Task: estimate the r2SCAN meta-GGA result for Cs2KAg2F7 (I4/mmm).
Answer: F 2p PDOS per atom integrated over occupied states 5.7 and occupied F 2p band center relative to the Fermi level -3.49 eV

Task: estimate the r2SCAN meta-GGA result for C24H20N2O10Pb2 (P-1).
Answer: r²SCAN energy gap without spin-orbit interaction 3.72 eV

Task: estimate the r2SCAN meta-GGA result for Ni2Pt2Zn3 (C2/m).
Answer: L* value 82, a* 0.00, b* value 5 and CIELAB chroma C* 5

Task: estimate the r2SCAN meta-GGA result for W2Ru3Ir3 (Pm).
Answer: ε_2^inter(0.5 eV) 63, ε_2^inter(0.75 eV) 43, ε_2^inter(1 eV) 35, ε_2^inter(1.25 eV) 35, ε_2^inter(1.5 eV) 39 and ε_2^inter(2 eV) 37

Task: estimate the MACE-MPA-0 (machine-learned potential) result for ordered Zn0.5Hg0.5S0.25Te0.75 (R3m).
Answer: G_VRH 17.06 GPa, Hill Young's modulus E_H 45.02 GPa, elastic stiffness coefficient c11 67.77 GPa, elastic stiffness coefficient c12 30.06 GPa, elastic stiffness coefficient c13 24.92 GPa and elastic stiffness coefficient c33 79.34 GPa

Q: What does r²SCAN + spin-orbit coupling give for Cd(NH3)2F2 (C2/m)?
A: The r2SCAN-calculated gap including spin-orbit effects is 4.09 eV.

Task: estimate the r2SCAN meta-GGA result for Sc2ZnAs (Amm2).
Answer: V_zz(Zn) 3.49 ×10²¹ V/m², Zn quadrupolar asymmetry parameter η_Q 0.63, abs(C_Q) for Zn 10.3 MHz, Zn NQR frequency ν_NQR (highest line) 2.90 MHz, V_zz(As) -5.24 ×10²¹ V/m² and As quadrupolar asymmetry parameter η_Q 0.76

Q: What does r2SCAN meta-GGA give for the (0001) surface of RbTl2I3 (P-3m1)?
A: The surface energy per unit area is 0.15 J/m^2.

Task: estimate the r2SCAN meta-GGA result for Sr2AgSn (P4/mmm).
Answer: ε_2^inter(3 eV) 6.9 and ε_2^inter(5 eV) 3.7

Q: What does r2SCAN meta-GGA give for the Sc6Mg3O (0001) surface (R-3m) (half a layer of O termination above 3 Sc)?
A: The outward shift δz of outer O atoms with respect to mid-slab is -0.44 Å.

Task: estimate the r²SCAN with HSE06 band edges result for the Ti_{Ca} defect in Ca2TiO4 (Pnma) (crystallographic site 4a located at 0, 0, 0) (remark: further charges may be stable).
Answer: number of singly occupied orbitals in the +2 charge state 0.00, number of singly occupied orbitals in the +1 charge state 1, number of singly occupied orbitals in the 0 charge state 2 and number of singly occupied orbitals in the -1 charge state 3

Q: What does r2SCAN meta-GGA give for the (01-1) surface of SmHgW2O8 (P-1)?
A: The surface energy per unit area is 0.56 J/m^2.